compound & symmetry & case & theory & remark & result \\
\hline
Cd2BeO3 & Cmc21 & Cd vacancy & HSE06 & - & E(2+/-) - E$_{VBM}$ 0.84 eV; E$_{CBM}$ - E(2+/-) 1.31 eV; E(-/2-) - E$_{VBM}$ 1.07 eV; E$_{CBM}$ - E(-/2-) 1.08 eV \\
K$_{2}$ZnGeCl$_{6}$ & No. 146 & - & r2SCAN & - & lowest optical phonon frequency at Γ (imaginary shown as negative) 32.53 cm⁻¹; mean electronic dielectric constant ε$_{∞}$ 2.548; mean long-wavelength refractive index 1.596; refractive index difference n$_{e}$ − n$_{o}$ -0.071 \\
Ti2Cu & I4/mmm & pair: Cu Ti & PET-MAD, in a cluster expansion on structures that the potential relaxed and DFT didn't & from a poor fit & fraction of antisite defects at 1000 K (ML potential cluster expansion) 0.4 % \\
LuSc$_{2}$InGaN$_{5}$ & No. 44 & - & PBEsol & - & m$_{e}$* 0.72 m₀ \\
Rb$_{2}$NpF$_{6}$ & No. 63 & - & r2SCAN & - & computed direct gap E$_{g}$^dir 1.61 eV \\
Ba$_{4}$Bi$_{3}$O$_{10}$ & No. 139 & (1 0 3) face, BiO-terminated, with O and BiO beneath & r2SCAN & - & work function φ 3.96 eV \\
Ba$_{3}$Bi$_{2}$O & No. 55 & - & r²SCAN+rVV10 & - & E_above_hull 28 meV/atom; cohesive energy 4.12 eV per atom; density 6.69 g/cm³; formation enthalpy with spin-orbit coupling -1.681 eV per atom \\
Mg$_{2}$Be$_{4}$S$_{3}$Se$_{3}$ & No. 156 & - & r²SCAN+rVV10 & - & m$_{e}$* 0.66 m₀ \\